Simulation summary

PBE+D3(BJ) run on InS [P63/mmc, no. 194] finished: cell volume (8 atoms) = 209.0 Å³, volume per atom = 26.13 Å³
r2SCAN+SOC run on LuPb2 [I4/mmm, no. 139] finished: cell volume = 166.7 Å³, number of formula units Z = 2
GGA-PBEsol run on RbBaI3 [Pnma, no. 62] finished: cell volume V (20 atoms) = 904.2 Å³
PET-MAD (a learned potential that was trained on r2SCAN), at its own relaxed structure and not DFT's run on D019 YAl3 finished: volume of the conventional unit cell = 156.6 Å³, number of formula units Z = 2, volume per atom = 19.58 Å³